Ni7LuO12 (Im-3, #204) / r²SCAN+U / reflectivity for light of wavelength 450 nm 30 % / reflectivity for light of wavelength 550 nm 27 % / reflectivity for light of wavelength 633 nm 30 % / reflectivity for light of wavelength 650 nm 31 %
a-Si0.8Hf0.2O2 on 4H-SiC / r²SCAN with hybrid band edges (remark: a learned potential made the glass) / valence-band offset ΔE_v (barrier for holes from 4H-SiC into Si0.8Hf0.2O2) 3.42 eV
Nb11B2N5 (Pmn21) / PBEsol / magnetic moment 0.00 μ_B/atom
Ti2Ga contact on GaN (10-10) / r²SCAN with HSE06 band edges (remark: this method failed its lab check) / barrier height Φ_Bn 0.65 eV / barrier height Φ_Bp 2.50 eV
Sn3ScMg2(010) slab (Cmmm, #65), 14.3 Å film / BEEF-vdW / surface energy γ 0.50 J/m2
Bi2Ge2O7 (C2/m, #12), electron transport / r²SCAN with spin–orbit coupling / Seebeck coefficient at 300 K and a carrier concentration of 1e+18 cm⁻³ -425 μV/K / Seebeck coefficient at 300 K and a carrier concentration of 1e+19 cm⁻³ -233 μV/K / Seebeck coefficient at 300 K and a carrier concentration of 1e+20 cm⁻³ -80 μV/K / Seebeck coefficient at 300 K and a carrier concentration of 1e+21 cm⁻³ -20 μV/K
Ni2Ag2AsO6 (C2/m, #12) / r2SCAN / enthalpy of formation -0.96 eV per atom
CsY2TlSe4 (P-6m2) / optPBE-vdW / m_e* 0.70 m_e